DFT results

Sr3Ag2In (P4/mmm) by r2SCAN → reflection dip wavelength λ_dip 650 nm, R at the reflectance dip 44 %
Zr6NiIn2 (P-62m) by SevenNet-l3i5 (machine-learned potential) → Voigt–Reuss–Hill shear modulus 23.47 GPa, Young's modulus E in the Hill approximation 65.00 GPa, second-order elastic constant C11 122.2 GPa, second-order elastic constant C12 83.82 GPa, second-order elastic constant C13 79.31 GPa, second-order elastic constant C33 115.0 GPa
rock-salt zirconium mononitride, -2.4% biaxial strain parallel to (111), zero out-of-plane strain by HSE06 → minimum optical phonon frequency ω_min at the Γ point (imaginary modes negative) 552.9 cm⁻¹
MnC6O2N6H8 (C2/m) by r2SCAN+rVV10 and HSE06 → position of the strongest infrared absorption band 2257 cm⁻¹, band strength A of the most intense IR absorption 4641 km/mol, total intensity of the IR-active modes 11421 km/mol, highest longitudinal-optic (LO) polar mode frequency 3434 cm⁻¹
RhIrSi (F-43m) by r2SCAN → Rh 4d PDOS at E_F (states/eV/Rh atom) 0.82, Ir 5d PDOS at E_F (states/eV/Ir atom) 0.92, Si 3p PDOS at E_F (states/eV/Si atom) 0.18
BaBe2P2 (I4/mmm) by r2SCAN → length of lattice vector a 3.749 angstrom, unit-cell parameter c 12.87 angstrom, crystallographic density D_x 3.988 g cm⁻³, mean nearest-neighbour (NN) spacing 2.459 angstrom
Cu2MgSiTeSe3 (Cm), (11-1) facet, top layer half a layer of Mg, then Se, from the bulk band edges by r2SCAN → valence band maximum below the vacuum level 4.98 eV
La2Ni4SnP3 (P-4m2) by r2SCAN → imaginary part of the interband dielectric function at 0.5 eV 51, imaginary part of the interband dielectric function at 0.75 eV 32, imaginary part of the interband dielectric function at 1 eV 18, imaginary part of the interband dielectric function at 1.25 eV 18, imaginary part of the interband dielectric function at 1.5 eV 15, imaginary part of the interband dielectric function at 2 eV 15